BaLaMg2 [P4/mmm] by MACE-MPA-0 (machine-learned potential) → conventional cell volume 140.2 Å³, number of atoms in the cell 4
Nb4Co3Ni3Ti2 [Pm] by PET-OMat-S (machine-learned potential) → conventional cell volume (12 atoms) 166.4 Å³, volume per atom 13.87 Å³